TlSc(SeO4)2 in C2/m, #12
functional: HSE06 hybrid DFT
calculated bandgap energy: 5.1 eV

Ca2BiAt in R-3m, #166
functional: r2SCAN+rVV10
E_form: -1.3 eV/atom

D03 Fe3Ga in Fm-3m, at 6 GPa
functional: PBEsol+DMFT
long-time d-shell moment in the paramagnet (maximum over sites): 2.312 μ_B
highest instantaneous on-site magnetic moment of the d electrons: 2.602 μ_B

NbNiP in Pnma, #62
functional: r2SCAN meta-GGA
rms displacement of P along the a axis at 298 K: 0.060 angstrom
root-mean-square displacement of phosphorus atoms along b at 298 K: 0.058 angstrom
298 K rms displacement ⟨u_c²⟩^(1/2) of phosphorus atoms: 0.067 angstrom

Au3In in Pmmn, #59, (001) in-plane biaxial strain of +1.5%
functional: r2SCAN meta-GGA
frequency of the lowest Γ-point optical mode (negative values denote imaginary frequencies): 42.07 1/cm

NaAsTeO6 in P-31c, #163, (0001) surface
functional: r2SCAN meta-GGA
VBM depth below vacuum: 6.6 eV

K2AgOI in P4/mmm, #123
functional: TASK
remark: doubtful
orientationally averaged effective hole mass (harmonic average): 1.621 m_0

C19H24N4O2 in P1
functional: r2SCAN+rVV10
effective electron mass in the a direction: 0.93 m_0
electron effective mass at 15° from the normal to the ac plane: 22 m_0
effective mass mn* for electrons 15° away from the c axis: 29 m_0